Simulation summary

r²SCAN predicts that ZnSiAsP [Cc] has a cell volume V (Z = 4) of 322.1 Å³ and a volume per atom of 20.13 Å³. MACE-MPA-0 (machine-learned potential) gives RhPb2 [Cmce] a cell volume V of 570.1 Å³, a number of formula units Z of 8 and a volume per atom of 23.75 Å³. OFR2 predicts that FeSi-type PtAl has a cell volume V (8 atoms) of 115.3 Å³. GFN1-xTB (tight binding) gives zinc blende Sn0.5Ge0.5 a cell volume V (8 atoms) of 226.2 Å³. r²SCAN predicts that BaSc2FeO6 [R-3] has a cell volume V (hexagonal axes, Z = 3) of 397.6 Å³. r²SCAN predicts that NaYMg2Cd4Te8 [P-3m1] has a cell volume V (16 atoms) of 546.9 Å³. r²SCAN predicts that LuZr3N4 [Pm-3m] has a cell volume V (Z = 1) of 98.17 Å³ and a volume per atom of 12.27 Å³. EAM (force field) predicts that CoW [Pm-3m] (remark: not the ground state) has a cell volume V of 27.52 Å³ and a number of atoms in the cell of 2. GFN1-xTB (tight binding) predicts that AlGa3P2AsSb [Pmm2] has a cell volume V of 189.7 Å³ and a number of formula units Z of 1. r2SCAN+D4 gives Pt2GaSe6 [C2/m] a cell volume V (Z = 2) of 374.4 Å³. DFT-LDA predicts that KSc3VP4 [P-43m] has a cell volume V (Z = 1) of 232.1 Å³. GGA-PBEsol predicts that NbTiN2 [P4/mmm] has a cell volume V of 39.81 Å³ and a number of formula units Z of 1.